Computed values

| compound | symmetry | case | measured | theory | result |
|---|---|---|---|---|---|
| hexagonal ZnO (11-20)/tetragonal ZrO2 (100) stack, fit 2 | - | - | - | r2SCAN+rVV10 with HSE06 band edges | barrier height for holes going from the film to the substrate 1.05 eV; barrier height for electrons going from the substrate to the film -2.12 eV |
| beta′-MoO3 | P2_1/c | Ni replacing Mo (site 1 of 2), 1 in 8 | undoped MoO3 (α, orthorhombic, Pnma): optical gap = 3.1 eV (powder, 298 K, approximate, UV-Vis diffuse reflectance) | r2SCANh | computed width of the largest electronic gap close to EF 1.752 eV; computed highest occupied to lowest unoccupied eigenvalue gap 1.752 eV; cell spin magnetic moment 2 μB; largest local spin magnetic moment μ_spin 0.924 μB |